Simulation summary

At the r2SCAN+rVV10 level, AgMnSe2 (I-42d) shows a magnetic moment of 4.0 μB per formula unit.
At the HSEsol level, MoCo7 (P-6m2) (remark: another spin order may be lower) shows a magnetic moment of 11.23 μB per formula unit.